Calculated properties

Compound & Space group & System & Theory & Remark & Result \\
\hline
SrPt5Ge2 & Immm & - & r2SCAN & - & avg. Bader vol. (Sr) 17.1 Å3; avg. Bader vol. (Pt) 19.8 Å3; avg. Bader vol. (Ge) 12.9 Å3 \\
triclinic CrVMoO$_{7}$ & P$\bar{1}$, No. 2 & for T = 300 K & r2SCAN+U & - & frequency ω at which the normalized cumulative κ$_{L}$ reaches 50% 62 cm-1; frequency ω at which the normalized cumulative κ$_{L}$ reaches 90% 298 cm-1 \\
tetragonal LaYCu$_{2}$O$_{2}$Te$_{2}$ & P4mm, No. 99 & - & r2SCAN & - & hydrostatic pressure coefficient of the energy gap 28.7 meV/GPa; calculated bandgap volume deformation potential α$_{V}$ -2.15 eV; calculated slope of the minimum direct gap vs. ln(V/V$_{0}$) 0.60 eV; bulk modulus B 75.1 GPa \\
orthorhombic Ag$_{7}$Zn$_{5}$In & Imm2, No. 44 & - & r2SCAN & - & interband part of Im ε(ω) at a photon energy of 0.5 eV 105; interband part of Im ε(ω) at a photon energy of 0.75 eV 67; interband part of Im ε(ω) at a photon energy of 1 eV 58; interband part of Im ε(ω) at a photon energy of 1.25 eV 46; interband part of Im ε(ω) at a photon energy of 1.5 eV 40; interband part of Im ε(ω) at a photon energy of 2 eV 20 \\
monoclinic TiNb$_{4}$Al & P2$_{1}$/m, No. 11 & - & r2SCAN & - & spectral position of the reflectivity minimum 420 nm; reflectance at the dip 50 % \\
hexagonal Er$_{3}$NiGaS$_{7}$ & P6$_{3}$, No. 173 & for T = 600 K & r2SCAN & - & frequency ω at which the normalized cumulative κ$_{L}$ reaches 50% 35 cm-1; frequency ω at which the normalized cumulative κ$_{L}$ reaches 90% 89 cm-1 \\
cubic BeZn$_{3}$Te$_{4}$ & P$\bar{4}$3m, No. 215 & -0.75% isotropic strain within the (111) plane & PBEsol & - & lowest Γ-point phonon frequency excluding acoustic modes (imaginary reported as negative) 58.11 cm-1; average high-frequency dielectric constant 8.597; n$_{∞}$ (orientational average) 2.932; birefringence n$_{∥}$ − n$_{⊥}$ relative to the optic axis 0.015 \\
NbVO4 & C2 & - & r2SCAN+U & - & saturation magnetization 0.32 T \\
monoclinic Ag$_{3}$Ga(PO$_{4}$)$_{2}$ & C2/m, No. 12 & - & r2SCAN & has imaginary modes & phonon ω$_{min}$ (imaginary modes negative) -90 cm-1; largest phonon frequency in the Brillouin zone 1187 cm-1; frequency of the highest longitudinal optical (LO) mode at the Γ point 1187 cm-1 \\
Ca2InNbO6 & P21/c & electrons & HSE06 + spin-orbit coupling & - & maximum power factor per unit relaxation time (PF/τ) for Seebeck magnitudes ≥ 100 μV/K at 300 K 8.3 ×10¹⁰ W/(m K² s) \\
BeCdGe2P4 & I-4 & Pm on Cd's site & r2SCAN with HSE06 band edges & 4f levels left out & (+/-) transition level above the valence band 1.27 eV; (+/-) transition level below the conduction band 0.45 eV \\
orthorhombic Mo$_{5}$RuRhAl & Pmm2, No. 25 & - & HISS & doubtful & density of electronic states g(E) within roughly 0.2 eV on either side of the Fermi level 0.291 states/eV per atom \\
tetragonal LaPd$_{5}$InP$_{2}$ & P4/mmm, No. 123 & - & r2SCAN & - & resistivity × MFP, worst axis 15.1 ×10⁻¹⁶ Ω m² \\
monolayer α-In2Se3 (octahedral In down) on TaN(100) & - & - & r2SCAN+rVV10 with HSE06 band edges & the sheet didn't stay whole; this method failed a lab check: a barrier's change between two contacts, against spectra & barrier height Φ$_{Bn}$ -0.29 eV; barrier height Φ$_{Bp}$ 1.828 eV \\
CsGdS2 & R-3m & - & r2SCAN+rVV10 & without LO-TO splitting & highest optical phonon frequency at Γ 271 cm-1 \\
Mn2Pd2Al & I4/mmm & (105) surface & r2SCAN & - & specific surface energy 1.6 J/m2 \\